Computed values

* Mg2BaN2 [P-3m1]: HSE06 conventional cell volume 78.00 Å³, number of atoms in the cell 5
* δ-AuSn [P63/mmc]: PBEsol unit cell volume (Z = 2) 90.18 Å³
* Ta2Hf2MoP5 [P-6m2]: PET-OMat-S (machine-learned potential) unit-cell volume 164.4 Å³, number of atoms in the cell 10
* Ag4Cu5 [I4/mmm]: r2SCAN unit cell volume (Z = 2) 252.9 Å³
* Al2La2SiGeO10 [C2]: PBEsol+D3 conventional cell volume (32 atoms) 370.2 Å³, volume per atom 11.57 Å³
* Cu2MgSiTeS3 [Pmn2_1]: PBEsol volume of the unit cell (16 atoms) 322.7 Å³
* gamma-YPS: MACE-MPA-0 (machine-learned potential) unit cell volume (22 atoms) 292.9 Å³
* Pb2InNbO6 [Amm2]: SevenNet-0 (machine-learned potential) volume of the unit cell 305.7 Å³, number of formula units Z 2, volume per atom 15.28 Å³
* Li3Co2Mn3O8 [Fmm2]: r2SCAN+U cell volume 1204 Å³, number of formula units Z 8, volume per atom 9.410 Å³
* NiSmBC [P4/nmm]: r2SCAN conventional cell volume (Z = 2) 101.4 Å³
* MoWTi2Si4 [Pm]: PBE conventional cell volume (8 atoms) 116.9 Å³
* alpha-GeTe [R3m]: PBEsol volume of the conventional unit cell (hexagonal axes) 156.3 Å³, number of formula units Z 3
* CoF4 [P21/c]: r2SCAN volume of the unit cell (10 atoms) 121.9 Å³
* Al2BiLaO6 [P4/nbm]: r2SCAN unit-cell volume (20 atoms) 215.9 Å³, volume per atom 10.79 Å³
* Au5Pd4 [I4/mmm]: SevenNet-l3i5 (machine-learned potential) unit cell volume 302.8 Å³, number of formula units Z 2
* Ni6HfSb [P4/mmm]: PBEsol conventional cell volume (Z = 1) 99.42 Å³
* SnSi3 [Pmma]: PBE cell volume (8 atoms) 189.8 Å³
* Al5NiCo [Cm]: MACE-MPA-0 (machine-learned potential) volume of the conventional unit cell 193.5 Å³, number of atoms in the cell 14, volume per atom 13.82 Å³
* Bi2CsF7 [C2/c]: r2SCAN conventional cell volume (40 atoms) 699.2 Å³, volume per atom 17.48 Å³
* Co2Tl2O7 [Fd-3m]: r2SCAN volume of the unit cell 941.6 Å³, number of formula units Z 8
* Ag3Ni [P4/mmm]: PBEsol unit cell volume (4 atoms) 60.06 Å³
* elemental tin (Sn) [P6_3/mmc]: PBE unit cell volume (8 atoms) 298.4 Å³
* Sn2Zn2GeO8 [C2]: r2SCAN unit-cell volume (Z = 2) 303.4 Å³
* Zn3K2CsAs3 [P-62m]: HSEsol unit cell volume 247.0 Å³, number of atoms in the cell 9